Computed values

* InVBF₆ [P1, no. 1]: r2SCAN with spin–orbit coupling spin-only saturation magnetization μ₀M_s 0.25 T
* Pt₉Mn₂Sc [P4/mmm, no. 123]: r2SCAN with spin–orbit coupling spin-only saturation magnetization μ₀M_s 0.58 T
* Pt₃CoFe [P2₁/m, no. 11]: r2SCAN with spin–orbit coupling spin-only saturation magnetization μ₀M_s 1.06 T
* CoLaAsN [P4/nmm, no. 129]: r2SCAN with spin–orbit coupling spin-only saturation magnetization μ₀M_s 0.11 T
* Fe₉Mo₂Nb [R3̄m, no. 166]: r2SCAN with spin–orbit coupling spin-only saturation magnetization μ₀M_s 1.59 T
* Rh₂Ni₈Ge [C2/m, no. 12]: r2SCAN with spin–orbit coupling spin-only saturation magnetization μ₀M_s 0.56 T
* Co₄CaB₄ [P4₂/n, no. 86]: r2SCAN with spin–orbit coupling spin-only saturation magnetization μ₀M_s 0.11 T
* IrNi₄Mn [Cmmm, no. 65]: r2SCAN with spin–orbit coupling spin-only saturation magnetization μ₀M_s 1.10 T
* Co₄MnTa [F4̄3m, no. 216]: r2SCAN with spin–orbit coupling spin-only saturation magnetization μ₀M_s 1.47 T
* Ni₅As [C2/m, no. 12]: r2SCAN with spin–orbit coupling spin-only saturation magnetization μ₀M_s 0.34 T
* NaIn2VF6 [R-3m]: r2SCAN with spin–orbit coupling spin-only saturation magnetization μ₀M_s 0.15 T
* Pd₅Ni [P6̄2m, no. 189]: r2SCAN with spin–orbit coupling spin-only saturation magnetization μ₀M_s 0.35 T
* Ti₂MnS₆ [P3̄m1, no. 164]: r2SCAN with spin–orbit coupling spin-only saturation magnetization μ₀M_s 0.21 T
* NiMnZr [Imma, no. 74]: r2SCAN with spin–orbit coupling spin-only saturation magnetization μ₀M_s 0.70 T
* CoMnNbTi [P4mm, no. 99]: r2SCAN with spin–orbit coupling spin-only saturation magnetization μ₀M_s 0.22 T
* CuNi₁₄Ti [P4/mmm, no. 123]: r2SCAN with spin–orbit coupling spin-only saturation magnetization μ₀M_s 0.53 T
* CuRhFe [I4mm, no. 107]: r2SCAN with spin–orbit coupling spin-only saturation magnetization μ₀M_s 1.22 T
* AgPd₄Fe [Pmmm, no. 47]: r2SCAN with spin–orbit coupling spin-only saturation magnetization μ₀M_s 0.54 T
* Ti2Co3In [P-3m1]: r2SCAN with spin–orbit coupling spin-only saturation magnetization μ₀M_s 0.28 T
* Ni₃Fe [I4/mmm, no. 139]: r2SCAN with spin–orbit coupling spin-only saturation magnetization μ₀M_s 1.38 T [observed: Ni3Fe (phase not stated): saturation magnetisation 1.22 T]
* InMnCl₆ [C2, no. 5]: r2SCAN with spin–orbit coupling spin-only saturation magnetization μ₀M_s 0.24 T
* VCo₂Ge [Fm3̄m, no. 225]: r2SCAN with spin–orbit coupling spin-only saturation magnetization μ₀M_s 0.75 T
* PtPd₂Co [P4mm, no. 99]: r2SCAN with spin–orbit coupling spin-only saturation magnetization μ₀M_s 0.63 T
* CuPd₆Ni [C2/m, no. 12]: r2SCAN with spin–orbit coupling spin-only saturation magnetization μ₀M_s 0.26 T